First-principles data

NbNa3O4 [R3m, #160] was studied in DFT (r2SCAN), where its cell volume V (hexagonal axes) equals 314.4 Å³ and its number of formula units Z equals 3. NiRb2As2 [Cmcm, #63] was studied in DFT (r2SCAN), where its cell volume V (Z = 4) equals 581.0 Å³. Within DFT (r2SCAN), LaBiScAlO6 [R3] is found to have a cell volume V (hexagonal axes, 30 atoms) of 363.4 Å³. NiCo2Hf3Si3 [P3m1, #156] was studied in DFT-PBEsol, where its cell volume V equals 143.3 Å³ and its number of formula units Z equals 1. Within hybrid DFT (HSE06), ZrSiO4 [I41/amd, #141] is found to have a cell volume V of 261.3 Å³ and a number of formula units Z of 4. GaYN2 [P-3m1, #164] was studied in DFT (r2SCAN), where its cell volume V (Z = 3) equals 144.5 Å³. SnCo3B [Pm-3m, #221] was studied in DFT (r2SCAN), where its cell volume V equals 57.35 Å³, its number of atoms in the cell equals 5 and its volume per atom equals 11.47 Å³. SnInNa2 [P-3m1, #164] was studied in r²SCAN+rVV10, where its cell volume V equals 215.1 Å³ and its number of atoms in the cell equals 8.